First-principles data

At the DFT-PBEsol level, FeCoAl [No. 194] shows a cell volume (6 atoms) of 69.15 Å³.
According to MACE-MPA-0 (machine-learned potential), Sc2InAlO6 [R3] has a cell volume (hexagonal axes) of 341.0 Å³ and a number of atoms in the cell of 30.
According to DFT-PBEsol, MgMn2Sn2O5 [No. 8] (remark: not the ground state) has a cell volume (Z = 2) of 321.1 Å³ and a volume per atom of 16.06 Å³.
According to MACE-MPA-0 (machine-learned potential), Zr3MoN2 [No. 44] has a cell volume of 183.2 Å³ and a number of atoms in the cell of 12.
According to r2SCAN+rVV10, Pd3SnSSe4 [P3m1] has a cell volume (9 atoms) of 177.8 Å³.
At the HSEsol level, Cs2CuTaS4 [No. 70] shows a cell volume of 1938 Å³, a number of atoms in the cell of 64 and a volume per atom of 30.28 Å³.
According to DFT (LDA), galena (lead(II) sulfide) [No. 225] has a cell volume of 201.7 Å³, a number of formula units Z of 4 and a volume per atom of 25.21 Å³.
At the PET-MAD-S 1.6 (machine-learned potential) level, Sc5Se4S [No. 71] shows a cell volume (20 atoms) of 395.2 Å³.
According to DFT (LDA), Sr2Ru4Si3Ge [Amm2] has a cell volume of 351.0 Å³ and a number of formula units Z of 2.
According to DFT-PBEsol, LaRh2P2 [No. 129] has a cell volume (Z = 2) of 164.8 Å³.
At the r2SCAN+rVV10 level, CsPaO3 [No. 194] shows a cell volume of 397.8 Å³ and a number of atoms in the cell of 20.
According to DFT-r2SCAN, calcium carbonate [No. 12] has a cell volume (Z = 4) of 236.6 Å³.
At the SevenNet-l3i5 (machine-learned potential) level, Ag2Ga2SSe3 [No. 5] shows a cell volume of 397.9 Å³, a number of atoms in the cell of 16 and a volume per atom of 24.87 Å³.
According to PET-OMAD-S (machine-learned potential), ScB2N3 [No. 12] has a cell volume (Z = 4) of 210.1 Å³ and a volume per atom of 8.755 Å³.
According to HSE06+D3, 4H-gallium selenide has a cell volume of 378.1 Å³ and a number of atoms in the cell of 16.
According to SevenNet-0 (machine-learned potential), Sn4SSe2Te [No. 10] has a cell volume of 227.8 Å³ and a number of formula units Z of 1.
According to DFT-r2SCAN, ZnHg3S4 [No. 160] has a cell volume (hexagonal axes) of 585.7 Å³ and a number of formula units Z of 3.
According to DFT-PBEsol, Ge2SSe [No. 166] has a cell volume (hexagonal axes) of 242.8 Å³ and a number of formula units Z of 3.
According to DFT-r2SCAN, V2AuS4 [Imm2] has a cell volume of 265.8 Å³ and a number of atoms in the cell of 14.
According to DFT-r2SCAN, UHf3N4 [No. 139] has a cell volume (Z = 2) of 196.5 Å³.
At the DFT-r2SCAN level, Sr2W2N5 [No. 46] shows a cell volume (36 atoms) of 525.2 Å³.
At the DFT (LDA) level, AuAsSe [P21/m] shows a cell volume of 119.4 Å³ and a number of formula units Z of 2.
At the DFT-PBEsol level, Li2B2Se3S [C2] shows a cell volume of 265.9 Å³ and a number of atoms in the cell of 16.
At the DFT-r2SCAN level, La3RhSn5 [No. 189] shows a cell volume of 247.6 Å³ and a number of formula units Z of 1.
At the r2SCAN+rVV10 level, ferric titanate [No. 9] shows a cell volume (Z = 4) of 329.6 Å³ and a volume per atom of 10.30 Å³.
According to DFT-PBEsol, Ti3B2O [No. 71] has a cell volume of 126.0 Å³ and a number of formula units Z of 2.
At the DFT-HSE06 level, CaZnGe2 [No. 166] shows a cell volume (hexagonal axes) of 262.6 Å³ and a number of atoms in the cell of 12.
According to DFT (LDA), C15 CaIr2 [No. 227] has a cell volume (Z = 8) of 409.1 Å³.
According to SevenNet-l3i5 (machine-learned potential), Hf2ZrCN2 [No. 164] has a cell volume (Z = 1) of 72.86 Å³.
At the DFT-HSE06 level, MgCd2ZnO4 [No. 74] shows a cell volume of 360.3 Å³ and a number of atoms in the cell of 32.
According to DFT-r2SCAN, Ta4Si [No. 11] has a cell volume of 681.2 Å³ and a number of atoms in the cell of 40.
According to DFT-r2SCAN, BaCa(CO3)2 [P21/m] has a cell volume (20 atoms) of 266.8 Å³.